Calculated properties

Task: estimate the r2SCAN+rVV10 result for SnI2O6F2 (P21).
Answer: χ (monolayer) 3.46 eV, layer thickness between outermost atomic planes 2.60 Å, bulk layer spacing d 4.93 Å and min. interlayer contact length 2.71 Å